{"compound": "B19 TiPd", "space_group": "Pmma, orthorhombic", "method": "MACE-MPA-0 (a learned potential that was trained on PBE), at its own relaxed structure and not DFT's", "cell volume (Z = 2) [Å³]": 62.36, "volume per atom [Å³]": 15.59}
{"compound": "chalcopyrite BeSiN₂", "method": "LDA", "cell volume [Å³]": 130.3, "number of atoms in the cell": 16}
{"compound": "Mg₆La₄CuAg", "space_group": "Fmm2, orthorhombic", "method": "HSE06", "cell volume [Å³]": 1296, "number of formula units Z": 4}
{"compound": "MgPtTaO₆", "space_group": "P4₂nm, tetragonal", "method": "r2SCAN", "cell volume (Z = 2) [Å³]": 200.7}
{"compound": "Rb₂MgI₄", "space_group": "I4/mmm, tetragonal", "method": "r²SCAN+D3(BJ)-ATM", "cell volume [Å³]": 601.7, "number of formula units Z": 2}
{"compound": "Sn₂Si₄C₅Ge", "space_group": "Cm, monoclinic", "method": "PBEsol", "cell volume (Z = 2) [Å³]": 325.4, "volume per atom [Å³]": 13.56}
{"compound": "ZrMn2FeRh4Ga2", "space_group": "C2/m", "method": "r2SCAN", "cell volume (Z = 2) [Å³]": 288.0}
{"compound": "KLaO₂", "space_group": "R-3m, rhombohedral", "method": "SevenNet-0+D3(BJ) (machine-learned potential)", "cell volume (hexagonal axes, Z = 3) [Å³]": 220.4, "volume per atom [Å³]": 18.37}